Calculated properties

PBEsol run on TiWAl4 (Amm2) finished: conventional cell volume (12 atoms) = 182.2 Å³
SevenNet-0 (machine-learned potential) run on Ruddlesden-Popper distrontium stannate (I4/mmm) finished: cell volume V = 215.5 Å³, number of atoms in the cell = 14
r2SCAN+rVV10 run on hexagonal cadmium(II) selenide finished: cell volume V (Z = 2) = 113.7 Å³
LDA run on tetragonal BaMn₂Sn₂ (I4/mmm) finished: cell volume V = 234.6 Å³, number of atoms in the cell = 10, volume per atom = 23.46 Å³
HSE06+D3(BJ) run on monoclinic C₃H₆S (P2₁/c) finished: cell volume V (40 atoms) = 412.0 Å³
PBE run on BaCrO4 (I41/a) finished: conventional cell volume (24 atoms) = 387.4 Å³
PBEsol run on orthorhombic Ge₃Ni₂Pd₄ (Amm2) finished: unit cell volume = 247.7 Å³, number of formula units Z = 2, volume per atom = 13.76 Å³
OFR2 run on tetragonal Al₅RhTi (P4/mmm) finished: cell volume (Z = 1) = 110.9 Å³
PET-OMat-S (machine-learned potential) run on orthorhombic CSi₃ (Pmn2₁) finished: cell volume V = 119.0 Å³, number of formula units Z = 2, volume per atom = 14.88 Å³
optPBE-vdW run on zincblende beryllium monosulfide finished: unit-cell volume (Z = 4) = 117.2 Å³, volume per atom = 14.65 Å³
r2SCANh run on Rb4NaLu3Ta2O12 (P21212) finished: cell volume V (Z = 2) = 732.2 Å³
PBEsol run on orthorhombic scandium sesquitelluride (Fddd) finished: volume of the unit cell = 2277 Å³, number of atoms in the cell = 80